First-principles data

Q: What does LDA give for zinc-blende CdS (space group F-43m)?
A: The conventional cell volume (8 atoms) is 192.6 Å³.

Q: What does r2SCAN+U+rVV10 give for MnRuBr6 (space group R3)?
A: The conventional cell volume (hexagonal axes, Z = 3) is 658.1 Å³ and the volume per atom is 27.42 Å³.

Task: estimate the PBE result for Sc2TiNi9 (space group R-3m).
Answer: conventional cell volume (hexagonal axes, 36 atoms) 467.6 Å³

Task: estimate the LDA result for Al2PSb (space group R3m).
Answer: conventional cell volume (hexagonal axes) 575.4 Å³ and number of atoms in the cell 24

Q: What does PBEsol give for MgTe (space group F-43m)?
A: The conventional cell volume is 267.2 Å³ and the number of atoms in the cell is 8.

Task: estimate the r2SCAN result for ZrGe2 (space group I4_1/amd).
Answer: conventional cell volume 438.0 Å³, number of atoms in the cell 24 and volume per atom 18.25 Å³

Task: estimate the r2SCAN+rVV10 result for MoRu2Al (space group Fm-3m).
Answer: conventional cell volume (Z = 4) 224.0 Å³

Task: estimate the revPBE+D3 result for GaAlP2 (space group Pmc21).
Answer: conventional cell volume 166.0 Å³ and number of atoms in the cell 8